Task: estimate the PET-MAD-S 1.6+D3(BJ) (machine-learned potential) result for ordered MoS1.5Se0.5 (P2_1/m, monoclinic).
Answer: conventional cell volume 223.6 Å³ and number of atoms in the cell 12

Q: What does PET-OMat-S (machine-learned potential) give for Mo2N (I41/amd)?
A: The conventional cell volume is 144.6 Å³, the number of formula units Z is 4 and the volume per atom is 12.05 Å³.

Q: What does r²SCAN give for ZnUO4 (Cmmm)?
A: The conventional cell volume is 150.1 Å³ and the number of formula units Z is 2.

Task: estimate the r²SCAN result for LaNi (Cmcm, orthorhombic).
Answer: conventional cell volume (8 atoms) 181.9 Å³

Task: estimate the GGA-PBEsol result for rock salt rubidium hydride (Fm-3m, cubic).
Answer: conventional cell volume (8 atoms) 206.1 Å³

Q: What does MACE-MPA-0 (machine-learned potential) give for Ni5GaP (P4/mmm, tetragonal)?
A: The conventional cell volume (7 atoms) is 81.70 Å³.

Task: estimate the DFT-LDA result for Cs3RbAu4 (Pm-3m, cubic).
Answer: conventional cell volume 322.0 Å³ and number of formula units Z 1

Task: estimate the PET-OMAD-S (machine-learned potential) result for Zn5CdS5Se (P2).
Answer: conventional cell volume 246.8 Å³, number of atoms in the cell 12 and volume per atom 20.57 Å³